compound, symmetry, functional, "E_onset (direct absorption, α = 1/μm) [eV]", calculated onset energy in excess of the band gap Eg [eV], "E_onset (direct absorption, α = 10/μm) [eV]", direct absorption coefficient at 589 nm [per μm], photovoltaic efficiency limit of a 0.5 μm film from direct optical transitions [%]
Tl3Zn2PdF9, P-3m1, r2SCAN shifted to the HSE06 gap, 3.62, 0.13, 3.86, 0.00, 0.8